hexagonal Ho₂OSeF₂ in No. 176 was studied in r2SCAN meta-GGA, where its mean on site force constant (Ho) equals 202 N/m, its mean on site force constant (O) equals 192 N/m, its mean on site force constant (Se) equals 117 N/m and its mean on site force constant (F) equals 107 N/m.

monoclinic Ba₃Co₂RuO₉ in No. 8 was studied in r2SCAN+U, where its mean on site force constant (Ba) equals 91 N/m, its mean on site force constant (Co) equals 457 N/m, its mean on site force constant (Ru) equals 558 N/m and its mean on site force constant (O) equals 180 N/m.

tetragonal Sc₂CrIr₅B₂ in No. 127 was studied in r2SCAN meta-GGA, where its mean on site force constant (Sc) equals 154 N/m, its mean on site force constant (Cr) equals 189 N/m, its mean on site force constant (Ir) equals 244 N/m and its mean on site force constant (B) equals 171 N/m.

tetragonal Mo₅As₄ in No. 87 was studied in r2SCAN meta-GGA, where its mean on site force constant (Mo) equals 228 N/m and its mean on site force constant (As) equals 202 N/m.

tetragonal CaTi₄O₉ in No. 85 was studied in r2SCAN meta-GGA, where its mean on site force constant (Ca) equals 122 N/m, its mean on site force constant (Ti) equals 488 N/m and its mean on site force constant (O) equals 237 N/m.

Within r2SCAN+U, trigonal Mn₄Ta₂O₉ in No. 165 is found to have a mean on site force constant (Mn) of 134 N/m, a mean on site force constant (Ta) of 546 N/m and a mean on site force constant (O) of 202 N/m.

orthorhombic YCuS₂ in No. 62 was studied in r2SCAN meta-GGA, where its mean on site force constant (Y) equals 131 N/m, its mean on site force constant (Cu) equals 48 N/m and its mean on site force constant (S) equals 122 N/m.

Within r2SCAN+rVV10, MgPSeS2 in C2/m is found to have a mean on site force constant (Mg) of 80 N/m, a mean on site force constant (P) of 364 N/m, a mean on site force constant (Se) of 136 N/m and a mean on site force constant (S) of 153 N/m.

hexagonal W₃MoSe₄S₄ in No. 187 was studied in r2SCAN+rVV10, where its mean on site force constant (W) equals 408 N/m, its mean on site force constant (Mo) equals 383 N/m, its mean on site force constant (Se) equals 208 N/m and its mean on site force constant (S) equals 215 N/m.

Within r2SCAN+rVV10, Ba3LaBiS6 in R-3c is found to have a mean on site force constant (Ba) of 61 N/m, a mean on site force constant (La) of 126 N/m, a mean on site force constant (Bi) of 132 N/m and a mean on site force constant (S) of 74 N/m.

rhombohedral Fe₃Ge₂ in No. 166 was studied in r2SCAN meta-GGA, where its mean on site force constant (Fe) equals 164 N/m and its mean on site force constant (Ge) equals 143 N/m.

monoclinic Y₂W₂O₇ in No. 12 was studied in r2SCAN+U, where its mean on site force constant (Y) equals 189 N/m, its mean on site force constant (W) equals 442 N/m and its mean on site force constant (O) equals 207 N/m.

cubic LiGaRh₄O₈ in No. 216 was studied in r2SCAN meta-GGA, where its mean on site force constant (Li) equals 60 N/m, its mean on site force constant (Ga) equals 271 N/m, its mean on site force constant (Rh) equals 514 N/m and its mean on site force constant (O) equals 240 N/m.

TbPS in Pnma was studied in r2SCAN meta-GGA, where its mean on site force constant (Tb) equals 139 N/m, its mean on site force constant (P) equals 153 N/m and its mean on site force constant (S) equals 128 N/m.

Ga2TeSeS in Cc was studied in r2SCAN+rVV10, where its mean on site force constant (Ga) equals 154 N/m, its mean on site force constant (Te) equals 128 N/m, its mean on site force constant (Se) equals 126 N/m and its mean on site force constant (S) equals 134 N/m.

Within r2SCAN meta-GGA, tetragonal InAlP₂ in No. 122 is found to have a mean on site force constant (In) of 146 N/m, a mean on site force constant (Al) of 175 N/m and a mean on site force constant (P) of 182 N/m.

monoclinic Ru(TeO₃)₂ in No. 14 was studied in r2SCAN meta-GGA, where its mean on site force constant (Ru) equals 558 N/m, its mean on site force constant (Te) equals 424 N/m and its mean on site force constant (O) equals 222 N/m.

Tb3NS3 in Pnma was studied in r2SCAN meta-GGA, where its mean on site force constant (Tb) equals 160 N/m, its mean on site force constant (N) equals 201 N/m and its mean on site force constant (S) equals 106 N/m.

Ag2C2O5 in P1 was studied in r2SCAN meta-GGA, where its mean on site force constant (Ag) equals 52 N/m, its mean on site force constant (C) equals 837 N/m and its mean on site force constant (O) equals 418 N/m.

Within r2SCAN meta-GGA, LiLa2NbO6 in P21/c is found to have a mean on site force constant (Li) of 41 N/m, a mean on site force constant (La) of 182 N/m, a mean on site force constant (Nb) of 470 N/m and a mean on site force constant (O) of 166 N/m.

Within r2SCAN+U+rVV10, monoclinic Mn(H₂PO₄)₂·2H₂O in No. 14 is found to have a mean on site force constant (Mn) of 142 N/m, a mean on site force constant (H) of 224 N/m, a mean on site force constant (P) of 1052 N/m and a mean on site force constant (O) of 437 N/m.

r-BN in R3m was studied in r2SCAN+rVV10, where its mean on site force constant (B) equals 633 N/m and its mean on site force constant (N) equals 656 N/m.

Within r2SCAN meta-GGA, hexagonal Pt₂Sn₃ in No. 194 is found to have a mean on site force constant (Pt) of 128 N/m and a mean on site force constant (Sn) of 124 N/m.

trigonal BaMg₂FeH₈ in No. 164 was studied in r2SCAN meta-GGA, where its mean on site force constant (Ba) equals 83 N/m, its mean on site force constant (Mg) equals 98 N/m, its mean on site force constant (Fe) equals 516 N/m and its mean on site force constant (H) equals 79 N/m.